{"compound": "ULi3N3", "space_group": "No. 221", "method": "HSE", "calculated energy gap [eV]": 0.98}
{"compound": "Cd2Zn2Te3Se", "space_group": "C2", "method": "r2SCAN + spin-orbit coupling", "intrinsic conductivity per unit relaxation time (σ/τ) along the best-conducting principal axis at T = 600 K [×10¹⁸ per Ω m s]": 4.8e-05, "intrinsic conductivity per unit relaxation time (σ/τ) along the best-conducting principal axis at T = 900 K [×10¹⁸ per Ω m s]": 0.0036, "undoped electrical conductivity over relaxation time along the second principal axis at 600 K [×10¹⁸ per Ω m s]": 4.5e-05, "undoped electrical conductivity over relaxation time along the second principal axis at 900 K [×10¹⁸ per Ω m s]": 0.0035, "electrical conductivity divided by relaxation time (undoped, third-best conducting axis, 600 K) [×10¹⁸ per Ω m s]": 4.2e-05, "electrical conductivity divided by relaxation time (undoped, third-best conducting axis, 900 K) [×10¹⁸ per Ω m s]": 0.0033}
{"compound": "Hg3O2F2", "space_group": "P21/c", "method": "r²SCAN", "V_zz at the O nucleus [×10²¹ V/m²]": -6.61, "asymmetry parameter of the electric field gradient at O": 0.52, "modulus of the oxygen nuclear quadrupole coupling e²Qq/h [MHz]": 4.09, "highest-frequency O NQR line [MHz]": 1.17, "V_zz at the F nucleus [×10²¹ V/m²]": 5.26, "asymmetry parameter of the electric field gradient at F": 0.20}
{"compound": "BiOCl(001) with a Ru(0001) overlayer", "method": "r2SCAN+rVV10", "remark": "this method failed a lab check: a work of adhesion's change between two substrates", "ideal work of separation [J/m²]": 0.63, "work of adhesion (capped at twice the metal surface energy) [J/m²]": 0.63, "contact angle [degrees]": 144}
{"compound": "Cd5S4Se", "space_group": "I-4", "system": "(100) surface, 18.6 Å film", "method": "HSE", "calculated minimum direct energy gap [eV]": 1.677}
{"compound": "Si–Sb–Se glass (15 at.% Si, 15 at.% Sb and 70 at.% Se)", "method": "r2SCAN with HSE06's shift", "remark": "a learned potential made the glass; this method failed a lab check: Tauc gap, between like materials", "calculated optical band gap E_g from the Tauc plot [eV]": 1.788}
{"compound": "V5S8", "space_group": "P312", "lab value": "V5S8 (C2/m): density 3.9 g/cm³ (single crystal, F2/m setting, measured density)", "method": "r2SCAN+rVV10", "shear modulus G [GPa]": 50.6, "Young's modulus [GPa]": 122, "crystallographic density D_x [g cm⁻³]": 4.04, "bulk modulus [GPa]": 64.4}
{"compound": "TlAlPAs", "space_group": "P-4m2", "method": "AFQMC", "cohesive energy [eV atom⁻¹]": 3.326}